{"compound": "glassy B₀.₅Si₀.₅O₀.₇₈₆N₀.₆₄₃", "method": "r2SCAN+rVV10", "remark": "a learned potential made the glass", "density [g/cm³]": 2.293, "Young's modulus [GPa]": 96.2, "mean coordination of the cations": 3.46, "mean bond length [Å]": 1.569, "formation energy [eV/atom]": -1.87}
{"compound": "monoclinic Tl₂CO₃", "space_group": "C2/m, monoclinic", "method": "r2SCAN+rVV10 shifted to the HSE06 gap", "refractive index at 589 nm (perpendicular to the bc plane)": 2.09, "refractive index at 589 nm (along c)": 2.28, "refractive index at 589 nm (along b)": 2.33}
{"compound": "rhombohedral CsAcS₂", "space_group": "R3m, rhombohedral", "method": "r2SCAN", "calculated smallest direct gap [eV]": 3.292}
{"compound": "trigonal Zr₃S₄Te₂", "space_group": "P3̄m1, trigonal", "method": "r2SCAN+rVV10", "lowest optical phonon at the zone centre (negative if imaginary) [cm⁻¹]": 19.44}
{"compound": "tetragonal NiPd₄O₅", "space_group": "P4₂/m, tetragonal", "system": "temperature: 300", "method": "Boltzmann equation in PET-OMat, on a structure that the potential relaxed and DFT didn't", "remark": "without scattering by spins", "lattice thermal conductivity along b at 300 K by the Boltzmann equation in a learned potential [W/(m K)]": 40.22, "lattice thermal conductivity along c at 300 K by the Boltzmann equation in a learned potential [W/(m K)]": 47.76}
{"compound": "Zn3Ta2O8", "space_group": "C2/c", "method": "r2SCAN", "electron mass (at 18° from the normal to the bc plane) [m_e]": 0.54, "electron mass (along b) [m_e]": 0.88, "electron mass (at 18° from c) [m_e]": 1.8}
{"compound": "cubic Ca₁₂Zn₆Sn", "space_group": "Im3̄, cubic", "method": "r2SCAN", "wavelength (dip in reflectance) [nm]": 560, "reflectance (dip in reflectance) [%]": 58}
{"compound": "orthorhombic TaWMo", "space_group": "Fmm2, orthorhombic", "method": "r2SCAN", "states at Fermi level with spin-orbit coupling [per eV per atom]": 0.44}
{"compound": "orthorhombic ordered Sr₀.₅Ca₃.₅Mn₃FeO₁₂", "space_group": "Amm2, orthorhombic", "method": "r2SCAN+U", "net magnetic moment [μB/atom]": 0.35}
{"compound": "tetragonal ZnTi", "space_group": "P4/nmm, tetragonal", "method": "mBEEF", "remark": "doubtful: it includes the strain energy of another functional's geometry", "formation energy [eV/atom]": -0.17}
{"compound": "monoclinic Sc₃MgO", "space_group": "Cm, monoclinic", "method": "r2SCAN", "electrons outside the atoms per formula unit": 0.08}
{"compound": "TlTaOI4", "space_group": "C2", "method": "r2SCAN+rVV10", "mean Bader basin volume (Tl) [Å³]": 29.4, "mean Bader basin volume (Ta) [Å³]": 12.5, "mean Bader basin volume (O) [Å³]": 14.7, "mean Bader basin volume (I) [Å³]": 41.7}
{"compound": "V3Ir5", "space_group": "Amm2", "method": "HSE06", "formation energy [eV/atom]": -0.58}
{"compound": "monoclinic Rb₃Ba₂NpS₆", "space_group": "C2/m, monoclinic", "method": "r2SCAN+rVV10", "sizes of spin moments (with spin-orbit coupling, Np) [μB]": 2.20}
{"compound": "hexagonal ErRhSn", "space_group": "P6̄2m, hexagonal", "method": "r2SCAN", "percent change of axes for 1 percent of volume (a)": 0.26, "percent change of axes for 1 percent of volume (c)": 0.48}
{"compound": "hexagonal Y₃Mg₃RhPd₂", "space_group": "P6̄2m, hexagonal", "method": "r2SCAN", "interband ε2 (3 eV)": 11, "interband ε2 (5 eV)": 4.1}
{"compound": "tetragonal LiCu₂SbS₄", "space_group": "I4̄2m, tetragonal", "method": "r2SCAN shifted to the HSE06 gap", "calculated onset above band gap [eV]": 0.02, "onset of direct absorption at 10 per μm [eV]": 1.80, "direct absorption at 589 nm [per μm]": 22, "efficiency of an ideal solar cell 0.5 μm thick by direct absorption [%]": 32.3}
{"compound": "hexagonal CdS", "space_group": "P6₃mc, hexagonal", "system": "self-trapped electron polaron", "method": "r2SCAN+rVV10", "remark": "no self-trapped carrier was found", "trapping energy [eV]": 0.00}
{"compound": "CoInF5", "space_group": "C2/c", "method": "r2SCAN+U", "Neel temperature [K]": 3.7, "mean field temperature [K]": 24, "Curie Weiss temperature [K]": -27}
{"compound": "monoclinic La₃Au₄In₂", "space_group": "C2/m, monoclinic", "method": "r2SCAN", "elastic constant (C44) [GPa]": 22.4, "elastic constant (C55) [GPa]": 30.3, "elastic constant (C66) [GPa]": 24.6, "elastic constant (C15) [GPa]": -13.9, "elastic constant (C25) [GPa]": -14.4, "elastic constant (C35) [GPa]": -10.4}
{"compound": "MgS", "space_group": "R3m", "system": "S vacancy, site 3a at 0 0 0.31", "method": "r2SCAN with HSE06 band edges", "zero phonon line (hole capture at charge +1) [eV]": 2.42, "relaxation energy (hole capture at charge +1) [eV]": 1.37, "mean phonon energy (hole capture at charge +1) [meV]": 27, "lower bound on the Huang Rhys factor (hole capture at charge +1)": 51.5, "classical barrier to nonradiative capture (hole capture at charge +1) [eV]": 0.20, "emission peak if radiative (hole capture at charge +1) [eV]": 1.05}
{"compound": "Ru₂Si contact to Si (110), with segregated N", "method": "r2SCAN", "interface energy [J/m²]": -0.58}
{"compound": "SiO2", "space_group": "Fd-3m", "system": "+4.5% uniaxial strain along [111]", "expt.": "unstrained SiO2 (amorphous, fused silica): band gap 9.0 eV (298 K)", "method": "PBE0@PBE", "calculated band gap [eV]": 7.67}
{"compound": "orthorhombic ZrIn₃", "space_group": "Fmmm, orthorhombic", "method": "r2SCAN", "density of states within about 0.4 eV of the Fermi level [states/eV per atom]": 0.360}
{"compound": "monoclinic Sc₆Pt₅Ga", "space_group": "P2/m, monoclinic", "method": "r2SCAN", "elastic constant (C46) [GPa]": 0.0}
{"compound": "WNi3Pd2", "space_group": "Cmmm", "method": "r2SCAN", "calculated band gap with spin-orbit coupling [eV]": 0.00}
{"compound": "rocksalt InSe", "space_group": "Fm3̄m, cubic", "method": "r2SCAN", "density of states within about 0.4 eV of the Fermi level [states/eV per atom]": 0.434}
{"compound": "monoclinic Rb₃La₂UTe₆", "space_group": "C2/m, monoclinic", "method": "r2SCAN+rVV10", "magnetisation [T]": 0.073}
{"compound": "tetragonal TaCu₂In", "space_group": "P4/mmm, tetragonal", "method": "PBEsol+SOC", "density of states within about 0.2 eV of the Fermi level [states/eV per atom]": 0.432}
{"compound": "CuB₀.₃₇₅Ga₀.₆₂₅S₂", "space_group": "I4̄2d, tetragonal", "system": "substitutionally disordered alloy", "method": "r2SCAN", "volume [Å³/atom]": 16.8}
{"compound": "Ce2N2Se", "space_group": "P-3m1", "system": "-3% biaxial strain in the (0001) plane, other dimensions held", "method": "PET-OMat-S (machine-learned potential)", "lowest optical phonon at the zone centre (negative if imaginary) [cm⁻¹]": 119.8}
{"compound": "monoclinic ordered K₂Cd₀.₅Zn₀.₅Ge", "space_group": "C2/m, monoclinic", "method": "r2SCAN", "field gradient Vzz (Zn) [×10²¹ V/m²]": -13.6, "field gradient's asymmetry (Zn)": 0.21, "quadrupole coupling size (Zn) [MHz]": 40.2, "highest NQR line (Zn) [MHz]": 12.0, "field gradient Vzz (Ge) [×10²¹ V/m²]": 3.08, "field gradient's asymmetry (Ge)": 0.43}